- trigonal Nb7N9 in P3_121, trigonal: DFT-r2SCAN cell volume 549.1 Å³, number of formula units Z 3, volume per atom 11.44 Å³
- ZrSi5C6 in R3: GFN1-xTB (tight binding) cell volume (hexagonal axes, Z = 3) 432.5 Å³
- K2TiF6 in P-3m1: r2SCAN+U+rVV10 cell volume 125.9 Å³, number of formula units Z 1
- PdNi in P-6m2: DFT-PBEsol cell volume 25.50 Å³, number of formula units Z 1, volume per atom 12.75 Å³
- CoNiCu in I4mm: SevenNet-0 (machine-learned potential) cell volume (6 atoms) 68.06 Å³
- orthorhombic HfV3Si8 in Amm2, orthorhombic: DFT-PBE cell volume 336.8 Å³, number of formula units Z 2
- cubic BaZrO3: optB86b-vdW cell volume (5 atoms) 74.20 Å³
- trigonal Sc2H2S in P-3m1, trigonal: DFT-r2SCAN cell volume 62.25 Å³, number of formula units Z 1, volume per atom 12.45 Å³
- AgSbSe in Pnma: SOGGA cell volume (Z = 4) 336.3 Å³
- cubic Se in Pm-3m, cubic: PET-OMat-S (machine-learned potential) cell volume (1 atom) 22.80 Å³
- cubic C in Fd-3m, cubic: DFT (LDA) cell volume (8 atoms) 44.07 Å³, volume per atom 5.509 Å³
- hexagonal InN in P-6m2, hexagonal: GFN1-xTB (tight binding) cell volume 30.50 Å³, number of atoms in the cell 2, volume per atom 15.25 Å³